Simulation summary

r²SCAN+rVV10 run on Y₂GeSe₄ (Fd3̄m), T = 300 K finished: frequency below which heat is carried (50%) = 34 cm-1, frequency below which heat is carried (90%) = 112 cm-1
r²SCAN+rVV10 run on Ba₂SeS (Pmmn), T = 300 K finished: frequency below which heat is carried (50%) = 43 cm-1, frequency below which heat is carried (90%) = 89 cm-1
r²SCAN+rVV10 run on YbO₂H₂Cl (P2₁/m), T = 300 K finished: frequency below which heat is carried (50%) = 54 cm-1, frequency below which heat is carried (90%) = 156 cm-1
r²SCAN+rVV10 run on Ca5Bi3F (I4/mcm), at 600 K finished: frequency below which heat is carried (50%) = 32 cm-1, frequency below which heat is carried (90%) = 143 cm-1
DFT-r2SCAN run on euclase (BeAlSiO₅H), T = 300 K finished: frequency below which heat is carried (50%) = 102 cm-1
r²SCAN+rVV10 run on Pd2CrO6 (P-1), at 300 K finished: frequency below which heat is carried (50%) = 95 cm-1, frequency below which heat is carried (90%) = 217 cm-1
DFT-r2SCAN run on RhTiAs (F4̄3m), T = 300 K finished: frequency below which heat is carried (50%) = 89 cm-1, frequency below which heat is carried (90%) = 162 cm-1
DFT-r2SCAN run on D022 Pd₃Nb, T = 600 K finished: frequency below which heat is carried (50%) = 104 cm-1, frequency below which heat is carried (90%) = 162 cm-1
r²SCAN+U run on In₂CoO₄ (Fd3̄m), T = 600 K finished: frequency below which heat is carried (50%) = 48 cm-1, frequency below which heat is carried (90%) = 135 cm-1
DFT-r2SCAN run on Al₂GeO₄F₂ (Pnma), T = 600 K finished: frequency below which heat is carried (50%) = 97 cm-1, frequency below which heat is carried (90%) = 265 cm-1
r²SCAN+U run on BaNiSe₂O₈ (R3̄), T = 300 K finished: frequency below which heat is carried (50%) = 53 cm-1, frequency below which heat is carried (90%) = 171 cm-1
DFT-r2SCAN run on Bi₂YbO₄Br (P4/mmm), T = 300 K finished: frequency below which heat is carried (50%) = 58 cm-1, frequency below which heat is carried (90%) = 297 cm-1
DFT-r2SCAN run on InLa₃S₆ (P2₁2₁2), T = 600 K finished: frequency below which heat is carried (50%) = 43 cm-1, frequency below which heat is carried (90%) = 112 cm-1
DFT-r2SCAN run on Ga₄Sr₃O₉ (P1̄), T = 600 K finished: frequency below which heat is carried (50%) = 41 cm-1, frequency below which heat is carried (90%) = 176 cm-1
DFT-r2SCAN run on columbite-type MgV2O6 (Pbcn), at 300 K finished: frequency below which heat is carried (50%) = 87 cm-1, frequency below which heat is carried (90%) = 263 cm-1
DFT-r2SCAN run on YbAl2S4 (Cccm), at 600 K finished: frequency below which heat is carried (50%) = 120 cm-1, frequency below which heat is carried (90%) = 317 cm-1